Task: estimate the r2SCAN+rVV10 result for Y₄GaTe₃ (P2/c).
Answer: unit-cell volume (Z = 2) 455.8 Å³ and volume per atom 28.49 Å³

Task: estimate the r²SCAN result for σ-Ta2Al (P42/mnm).
Answer: unit-cell volume (30 atoms) 509.7 Å³ and volume per atom 16.99 Å³

Task: estimate the r²SCAN result for Ta₃GaGe₄As (C2).
Answer: unit-cell volume (18 atoms) 288.9 Å³

Task: estimate the r²SCAN result for Au4In3Sb3 (P3m1).
Answer: unit-cell volume 242.0 Å³ and number of formula units Z 1

Task: estimate the MS1 result for MgZr₃N (Pm3̄m).
Answer: unit-cell volume 92.18 Å³ and number of formula units Z 1

Q: What does r2SCAN+SOC give for Rh₃Pt (I4/mmm)?
A: The unit-cell volume is 112.8 Å³ and the number of formula units Z is 2.

Q: What does GGA-PBEsol give for CsCl-type ruthenium monoaluminide?
A: The unit-cell volume (2 atoms) is 26.36 Å³.

Q: What does DFT-LDA give for SnCdO2 (Cm)?
A: The unit-cell volume (16 atoms) is 236.1 Å³.